First-principles data

Ce1 F6 Fr2 Li1 (Fm-3m, no. 225) was studied in r2SCAN+U (remark: the magnetic order is undecided), where its net magnetic moment μ equals 0.10 Bohr magnetons per atom.

Within r²SCAN, F5 H1 Mg2 Rb2 (P4/mmm, no. 123) is found to have a mean atomic volume of 13.4 Å3/atom.